Simulation summary

amorphous aluminum tantalum oxide (Al0.57Ta0.43O1.93) by r²SCAN (remark: a learned potential made the glass) -> ε(0) 13.106
amorphous silicon barium germanium boron oxide (Si0.51Ba0.31Ge0.11B0.07O1.655) by r²SCAN (remark: a learned potential made the glass) -> ε(0) 7.689
amorphous indium zinc silicon aluminum oxide (In0.5Zn0.3Si0.13Al0.07O1.415) by r²SCAN (remark: a learned potential made the glass) -> ε(0) 13.525
amorphous Zr57Hf16Y16Ti11 oxide by r²SCAN (remark: a learned potential made the glass) -> ε(0) 24.079
amorphous Nb61Si39 oxide by r²SCAN (remark: a learned potential made the glass) -> ε(0) 12.117
amorphous silicon calcium oxide (Si0.69Ca0.31O1.69) by r²SCAN (remark: a learned potential made the glass) -> ε(0) 6.023
amorphous S-Ge (23 at.% Ge, balance S) by r²SCAN (remark: a learned potential made the glass) -> ε(0) 5.568
amorphous Hf42Si31Zr27 oxide by r²SCAN (remark: a learned potential made the glass) -> ε(0) 14.027